DFT results

compound & space group & functional & result \\
\hline
ordered Pd$_{2}$Ge$_{0.5}$Si$_{0.5}$ & P4mm, #99 & PET-OMat-S (machine-learned potential) & volume of the conventional unit cell (6 atoms) 92.32 Å³ \\
NbMnTe$_{2}$ & Cmce, #64 & r²SCAN+rVV10 & volume of the conventional unit cell 791.0 Å³; number of formula units Z 8; volume per atom 24.72 Å³ \\